compound, symmetry, method, remark, result
Ba2SrNiO4, C2/c, r2SCAN meta-GGA, -, largest normal-mode wavenumber at the simulation cell's Brillouin-zone center 622.5 cm-1; maximum spin magnetic moment on a single atom 1.371 Bohr magnetons; energy relative to the composition-weighted average of Ba3NiO4 and Sr3NiO4 in their R-3c forms 18.12 meV per atom
monazite-type BiPO4, P21/c, r2SCAN meta-GGA, -, ε_inf 4.18; ε_ion 43.0; refractive index n 2.04; birefringence δ 0.060; below-gap reflectance 0.118; electronic polarisability 9.12 Å³ per formula unit
BeGeP2, I-42d, r²SCAN + spin-orbit coupling, "The undoped crystal's own electrons and holes change the coefficient by 10 μV/K or more up to 10¹⁸ per cm³ at 900 K, and the second set's often at heavier doping and lower temperature too. Those values hang on the gap, and on giving electrons and holes the same relaxation time. r2SCAN usually makes a gap too narrow. HSE06 gives these bands a gap of 1.58 eV", undoped Seebeck coefficient at 600 K 77 uV/K; undoped Seebeck coefficient at 900 K 90 uV/K
CsNaCdS2, I-4m2, r²SCAN+rVV10, -, bulk modulus B 27 GPa